Calculated properties

According to r2SCAN+rVV10, TlSbH2Cl8 in P-1 has an E_above_hull of 33 meV per atom, an E_coh per atom of 2.58 eV atom⁻¹, a density ρ of 3.23 g/cc and a heat of formation with spin-orbit effects included of -0.869 eV atom⁻¹.

At the r²SCAN level, Ca₂Pt₃AgAl₄ in P-4m2 (remark: metallic, and in good metals electrons carry most of the heat) shows a bulk-to-shear modulus ratio of 4.65, a longitudinal sound velocity of 4.15 km s⁻¹, a S-wave velocity V_S of 1.70 km s⁻¹, a mean acoustic wave velocity of 1.92 km s⁻¹, a Θ_D of 214 K and a minimum lattice contribution to the thermal conductivity of 0.59 W m⁻¹ K⁻¹.

At the r²SCAN level, ScHfFeRu in F-43m shows a Sc 3d projected DOS at the Fermi level (states/eV per Sc atom) of 0.34, a Hf 5d projected DOS at the Fermi level (states/eV per Hf atom) of 0.40, a Fe 3d projected DOS at the Fermi level (states/eV per Fe atom) of 0.88 and a Ru 4d projected DOS at the Fermi level (states/eV per Ru atom) of 0.32.

According to GFN1-xTB (tight binding), In₃Ga₄P₆As in R3m (-1.5% equibiaxial strain in (0001)) has an E(ε) − E(0) of 4.619 meV per atom and a direction-averaged in-plane stress σ_ip (positive for tension) of -2.114 GPa.

According to MS-PBEl, a neutral iridium antisite on the copper site (Ir_Cu) in IrCuAl₂ in Fm-3m (32-atom host supercell, chemical potentials taken from the elemental phases) (remark: doubtful: it includes the strain energy of another functional's geometry) has an E_form of -1.59 eV.

According to r²SCAN, Ca₂Pt₄Ge₃Bi in P-4m2 has a bare plasma frequency ω_pl of 5.02 eV, a root-mean-square Fermi velocity of 6.77 ×10⁵ m/s, a resistivity–mean free path product (ρλ) of 13.7 ×10⁻¹⁶ Ω m², a lowest Drude plasma frequency of 3.61 eV, an ω_p,max of 5.59 eV and a ρλ product along the best axis of 10.6 ×10⁻¹⁶ Ω m².

At the r²SCAN level, ScInS2 in R-3m (-1.5% biaxial strain in the (0001) plane, other dimensions held) shows a calculated lowest direct bandgap of 1.581 eV.

At the r2SCAN+U level, KCr(CO3)2 in R-3 shows a number of electrons in occupied 3p states per K atom of 6.0, a mean energy of the filled potassium 3p states measured from the valence band edge of -11.44 eV, a number of electrons in occupied 3d states per Cr atom of 4.1, a mean energy of the filled chromium 3d states measured from the valence band edge of -2.02 eV, a number of electrons in occupied 2p states per C atom of 1.4 and a mean energy of the filled carbon 2p states measured from the valence band edge of -6.45 eV.

At the r2SCAN with spin–orbit coupling level, NaSnP in P6₃mc (remark: The undoped crystal's own electrons and holes change the coefficient by 10 μV/K or more up to 10¹⁹ per cm³ at 900 K, and the second set's often at heavier doping and lower temperature too. Those values hang on the gap, and on giving electrons and holes the same relaxation time. r2SCAN usually makes a gap too narrow. HSE06 gives these bands a gap of 1.04 eV) shows an intrinsic a-axis conductivity normalised by the relaxation time τ at 600 K of 0.0038 ×10¹⁸ per Ω m s, an intrinsic a-axis conductivity normalised by the relaxation time τ at 900 K of 0.096 ×10¹⁸ per Ω m s, an intrinsic σ/τ along c at 600 K of 0.0069 ×10¹⁸ per Ω m s and an intrinsic σ/τ along c at 900 K of 0.17 ×10¹⁸ per Ω m s.

According to rev-vdW-DF2, CuBi in Pmma has a volume of 21.8 A^3/atom.

At the r²SCAN level, CeReB₄ in Pbam shows an E_f of -0.61 eV atom⁻¹.

According to r²SCAN, InRhF₆ in R-3 has a root-mean-square displacement of In along one axis at 0 K of 0.035 angstrom, a root-mean-square displacement of Rh along one axis at 0 K of 0.033 angstrom and a root-mean-square displacement of F along one axis at 0 K of 0.063 angstrom.